First-principles data

Calculations on a neutral strontium vacancy in K2NiF4-type Sr2VO4 (Sr-rich growth conditions) with r²SCAN+U yield a change of net moment of 2 μB. Calculations on a neutral silicon vacancy in Ba3Si2B6O16 (space group P-1) (Si-rich growth conditions) with r2SCAN (remark: ends as another defect, in which one B atom has moved into the empty site) yield a change of net moment of 0.0 μB. With r²SCAN+U, we obtain for a neutral cobalt vacancy in Y2Co(SO4)2(TeO3)2 (space group P-1) (Co-rich growth conditions) a change of net moment of -5 μB. With r²SCAN+U, we obtain for a neutral iron vacancy in CaFe3Ti4O12 (space group Im-3) (Fe-rich growth conditions) a change of net moment of -2 μB. Calculations on a neutral Ba vacancy in Ba3CrN3 (space group P63/m) (Ba-rich) with r2SCAN yield a change of net moment of 0.0 μB. With r²SCAN+U, we obtain for a neutral oxygen vacancy in Ba2VO4 (space group P21/c) (Wyckoff 4e, x = 0.29, y = 0.51, z = 0.08, oxygen-rich growth conditions) a change of net moment of 0.0 μB. Calculations on a neutral magnesium vacancy in ordered Mg0.5Hg0.25Cd0.25S (space group I-42m) (Mg-rich growth conditions) with r2SCAN yield a change of net moment of 0.0 μB. Calculations on a neutral oxygen vacancy in monoclinic perovskite BiMnO3 (space group C2/c) (8f position, fractional coordinates 0.1, 0.17, 0.08, oxygen-rich environment) with r²SCAN+U yield a change of net moment of 2 μB. Calculations on a neutral magnesium vacancy in ordered Mg0.25Cd0.75Te (space group I-42m) (Mg-rich growth conditions) with r²SCAN+rVV10 yield a change of net moment of 0.0 μB.